Computed values

[r2SCAN] La2Cu3Zn in Fmmm: La 5d orbital occupancy per atom = 2.5, centroid of the occupied La 5d PDOS (E_F = 0) = -2.16 eV, La 4f orbital occupancy per atom = 0.2, centroid of the occupied La 4f PDOS (E_F = 0) = -1.66 eV, Cu 3d orbital occupancy per atom = 9.7, centroid of the occupied Cu 3d PDOS (E_F = 0) = -3.20 eV
[r2SCAN] La11In9Al4 in Cmmm: DOS at the Fermi level = 0.56 per eV per atom
[r2SCAN] half-Heusler HfPtGe: bulk modulus = 164 GPa
[HSE03] Ni2Pt2TiSi3 in P2: density of states within about 0.4 eV of the Fermi energy = 0.375 states/eV per atom
[r2SCAN] LiAgGaF5 in C2/c: mean atomic volume = 12.6 Å³/atom
[r2SCAN] Li3Cr2TiS6 in C2/m: magnetic moment per atom = 0.00 μ_B/atom
[r2SCAN] Lu3TaO7 in P-1: B/G ratio = 1.94, longitudinal elastic wave velocity (v_l) = 5.48 km/s, shear-wave speed c_s = 3.03 km/s, average elastic wave velocity v_m = 3.38 km/s, Θ_D = 431 K, theoretical minimum κ_L = 1.2 W/m·K
[HSE06] PtO2 in R-3m: calculated monolayer energy gap = 3.46 eV
[r2SCAN+rVV10 with HSE06 band edges] antifluorite Na2Se, O_{Se} defect, at the defect's most favorable μ limit: ΔE_f(q = +2) with the Fermi energy at the VBM = 0.79 eV, ΔE_f(q = +1) with the Fermi energy at the VBM = 0.34 eV, ΔE_f(q = 0) with the Fermi energy at the VBM = 0.94 eV
[r2SCAN] CuAu2Te4 in C2/m: volume-specific absorption cross-section σ_abs/V of a small sphere in H₂O (400–700 nm) = 23 μm²/μm³, volume-specific absorption cross-section σ_abs/V of a small sphere in H₂O (700–1350 nm) = 1.9 μm²/μm³
[r2SCAN] CaPt2Al5 in Immm: interband contribution to ε_2 at 0.5 eV = 38, interband contribution to ε_2 at 0.75 eV = 37, interband contribution to ε_2 at 1 eV = 32, interband contribution to ε_2 at 1.25 eV = 35, interband contribution to ε_2 at 1.5 eV = 29, interband contribution to ε_2 at 2 eV = 18
[r2SCAN] AgRhO3 in R-3: DOS at the Fermi level = 0.57 per eV per atom
[HSE06] Si2N2O in Cmc21, B on Si's site next to P on Si's site: metastable (0/−) defect level above the top of the valence band = 6.14 eV, metastable (0/−) defect level below the bottom of the conduction band = 0.47 eV, metastable (−/2−) defect level above the top of the valence band = 4.43 eV, metastable (−/2−) defect level below the bottom of the conduction band = 2.18 eV
[r2SCAN] Cu3Pd3S8 in R-3m: orbital-resolved DOS at E_F for Cu 3d (eV⁻¹ per Cu atom) = 0.33, orbital-resolved DOS at E_F for Pd 4d (eV⁻¹ per Pd atom) = 0.41, orbital-resolved DOS at E_F for S 3p (eV⁻¹ per S atom) = 0.39
[Boltzmann equation in PET-MAD, on a structure that the potential relaxed and DFT didn't] kesterite Ag2ZnSnS4, temperature: 300, grain: 20: orientationally averaged lattice thermal conductivity κ_lat with grain-boundary scattering (d = 20 nm, T = 300 K, ML potential, BTE) = 0.478 W/m·K
[r2SCAN+rVV10, corrected for spin-orbit coupling] LaPdBi in F-43m: heat of formation = -1.07 eV per atom
[HSE06 + SOC] Li3Ga(BO3)2 in P-1, p-type transport (remark: The holes are so heavy that they may hop rather than move in bands, which the calculation assumes): thermopower at 600 K for a doping level of 1e+18 cm⁻³ = 784 uV/K, thermopower at 600 K for a doping level of 1e+19 cm⁻³ = 586 uV/K, thermopower at 600 K for a doping level of 1e+20 cm⁻³ = 387 uV/K, thermopower at 600 K for a doping level of 1e+21 cm⁻³ = 187 uV/K
[r2SCAN] Ca4O(PO4)2 in P2_1: dominant Raman mode frequency = 957 1/cm, area fraction of the most intense Raman line in per cent = 10, absolute Raman scattering efficiency of the strongest line = 14 ×10⁻⁹ per cm per sr, total Raman scattering efficiency = 140 ×10⁻⁹ per cm per sr, average electronic dielectric constant = 2.82
[Stillinger-Weber (force field)] ZnCd2S2Se in P1: lowest optical phonon frequency at Γ (imaginary shown as negative) = 42.82 1/cm
[r2SCAN] Ti5Ga3O in P63/mcm: Bader partial charge averaged over Ti sites = 1.23 e, Bader partial charge averaged over Ga sites = -1.58 e, Bader partial charge averaged over O sites = -1.43 e
[r2SCAN+rVV10] Ba4AsS2Br in P2/m: VB1–VB2 splitting = 0.28 eV
[r2SCAN] Hf3Co4Al in R-3m: heat of formation = -0.49 eV per atom
[r2SCAN] FeCo3 in C2/m: magnetic moment on the iron atom = 2.99 Bohr magnetons
[r2SCAN] MgInGa6 in Pmm2: ρλ figure of merit along the worst transport axis = 15.4 ×10⁻¹⁶ Ω m²
[r2SCAN+rVV10] LiPaSb2S6 in R3: Pa 6d orbital occupancy per atom = 2.7, Pa 5f orbital occupancy per atom = 1.7, protactinium 5f band centre (filled states only, valence band top at zero) = -1.35 eV, Sb 5s orbital occupancy per atom = 1.9, antimony 5s band centre (filled states only, valence band top at zero) = -7.79 eV, Sb 5p orbital occupancy per atom = 2.2
[r2SCAN with HSE06 band edges] alpha-KHF2 in I4/mcm, S_{F} defect (remark: further charges may be stable): ZPL energy for hole capture by the -1 charge state = 5.26 eV, reorganization energy for hole capture by the q = -1 defect = 1.63 eV, mean phonon energy of the q → q + 1 hole-capture transition with q = -1 = 82 meV, lower-bound estimate of the Huang–Rhys parameter S for hole trapping in charge state -1 = 19.9, crossing-point barrier for nonradiative multiphonon hole capture by the center in charge state -1 = 2.03 eV, emission peak energy for radiative hole capture in charge state -1 = 3.63 eV
[HSE06] MgCoSn in P4/nmm: density of states within about 0.2 eV of the Fermi energy = 0.231 states/eV per atom, degree of spin polarisation around E_F = 17.27 %, largest local spin magnetic moment μ_spin = 2.083 Bohr magnetons
[r2SCAN + SOC] kesterite Cu2MgSnSe4, conduction electrons (remark: The undoped crystal's own electrons and holes change the coefficient by 10 μV/K or more up to 10¹⁸ per cm³ at 600 K and up to 10¹⁹ at 900 K, and the second set's often at heavier doping and lower temperature too. Those values hang on the gap, and on giving electrons and holes the same relaxation time. r2SCAN usually makes a gap too narrow. HSE06 gives these bands a gap of 0.93 eV): thermopower at 900 K for a doping level of 1e+18 cm⁻³ = -133 uV/K, thermopower at 900 K for a doping level of 1e+19 cm⁻³ = -173 uV/K, thermopower at 900 K for a doping level of 1e+20 cm⁻³ = -156 uV/K
[HSE06] Cr4(P4O13)(PO4)(P2O7) in P-1: max abs(m) in Cr atomic spheres = 2.37 Bohr magnetons
[r2SCAN] Sc12C5N in C2/m (remark: the magnetic order is undecided): magnetic moment per atom = 0.03 μ_B/atom
[r2SCAN] Sb12SiO20 in I-4, (100) surface plane: surface energy γ = 0.25 J/m²
[HSE06] TaW5Ti2 in I4/mmm: lowest optical phonon frequency at Γ (imaginary shown as negative) = 121.1 1/cm